Calculated properties

When BaReCl6 (R-3) is calculated with r2SCAN+rVV10, the volume of the conventional unit cell (hexagonal axes, 24 atoms) is 665.3 Å³.
When KNa2PO4 (I-42m) is calculated with r2SCAN, the conventional cell volume (16 atoms) is 221.3 Å³.
We ran PBEsol on KRbPdO2 (C2/m) and found that its unit cell volume is 334.7 Å³ and its number of formula units Z is 4.
We ran r2SCAN+SOC on TiZr3Nb2N6 (P-6m2) and found that its unit cell volume is 133.5 Å³ and its number of atoms in the cell is 12.
When CsHAs2MoO9 (P21/c) is calculated with HSE06, the cell volume is 975.8 Å³ and the number of formula units Z is 4.
When AgCuZnSiTe2Se2 (P1) is calculated with r2SCAN+D4, the volume of the unit cell (Z = 1) is 199.7 Å³ and the volume per atom is 24.96 Å³.
When Pt3CoNi8 (Pmmm) is calculated with PET-OMat-S (machine-learned potential), the volume of the conventional unit cell is 145.4 Å³, the number of formula units Z is 1 and the volume per atom is 12.12 Å³.
When Sb4Te4SeS (P2/m) is calculated with rVV10, the volume of the conventional unit cell is 315.8 Å³ and the number of atoms in the cell is 10.
We ran MACE-MPA-0 (machine-learned potential) on AlGaN2 (Cm) and found that its unit cell volume (24 atoms) is 268.4 Å³.
When ThBi (Pm-3m) is calculated with optB86b-vdW, the cell volume V is 59.99 Å³ and the number of atoms in the cell is 2.
When Sc6GeS5 (C2/m) is calculated with r2SCAN+SOC, the volume of the unit cell is 438.4 Å³, the number of formula units Z is 2 and the volume per atom is 18.27 Å³.
When PdNi3SiGe3 (Pm) is calculated with PBE, the volume of the conventional unit cell (Z = 1) is 113.8 Å³.
When CsCl-type ruthenium aluminide is calculated with PBE, the volume of the unit cell is 27.10 Å³ and the number of atoms in the cell is 2.
We ran PBE+D3(BJ) on platinum(IV) sulfide (P-3m1) and found that its cell volume is 51.77 Å³, its number of atoms in the cell is 3 and its volume per atom is 17.26 Å³.
When MgCdCu2Te4 (I-4m2) is calculated with MACE-MPA-0 (machine-learned potential), the unit cell volume (16 atoms) is 395.0 Å³ and the volume per atom is 24.69 Å³.
When CdSiO3 (R-3) is calculated with WC, the unit cell volume (hexagonal axes, Z = 6) is 314.3 Å³.
When Ge2SnS2Te (P-3m1) is calculated with r2SCAN, the volume of the conventional unit cell is 140.9 Å³ and the number of atoms in the cell is 6.
We ran r2SCAN+U+rVV10 on FeF3 (Fd-3m) and found that its unit-cell volume (64 atoms) is 1103 Å³ and its volume per atom is 17.24 Å³.
We ran HSE06 on La2PtPdP2 (P-6m2) and found that its unit cell volume is 125.7 Å³ and its number of formula units Z is 1.
When Ti7Se12 (P-1) is calculated with r2SCAN, the conventional cell volume (Z = 2) is 817.0 Å³ and the volume per atom is 21.50 Å³.
We ran r2SCAN on Mg3Sb2 (P-3m1) and found that its unit cell volume is 130.9 Å³ and its number of atoms in the cell is 5.
We ran MACE-MPA-0+D3(BJ) (machine-learned potential) on KLaSn2O6 (Fm-3m) and found that its unit cell volume (Z = 4) is 537.8 Å³.
When Cu2TeSe (P-6m2) is calculated with PET-OMat-S (machine-learned potential), the volume of the unit cell (4 atoms) is 75.87 Å³ and the volume per atom is 18.97 Å³.
We ran r2SCAN+rVV10 on Ca2ZnN2 (I4/mmm) and found that its unit cell volume is 157.8 Å³ and its number of atoms in the cell is 10.
We ran r2SCAN+rVV10 on Ba5In4Bi5 (P4nc) and found that its volume of the unit cell (28 atoms) is 1018 Å³.
When tin(II) telluride (P63/mmc) is calculated with PBEsol, the cell volume V (4 atoms) is 126.2 Å³ and the volume per atom is 31.56 Å³.
When Sc2OsIr (Fm-3m) is calculated with r2SCAN, the unit cell volume (16 atoms) is 263.2 Å³.
We ran r2SCAN on Ba2SrAlO (P4/mmm) and found that its volume of the unit cell is 155.4 Å³ and its number of formula units Z is 1.
When WIrO4 (Cmmm) is calculated with PBEsol, the cell volume V (12 atoms) is 131.4 Å³.
When Ti2CuAl (P4/mmm) is calculated with EAM (force field), the unit cell volume is 128.3 Å³ and the number of atoms in the cell is 8.
When KCu4Sb2 (R-3m) is calculated with r2SCAN, the cell volume V (hexagonal axes) is 433.6 Å³ and the number of formula units Z is 3.
When AgCd (Pm-3m) is calculated with r2SCAN, the unit cell volume (2 atoms) is 37.66 Å³ and the volume per atom is 18.83 Å³.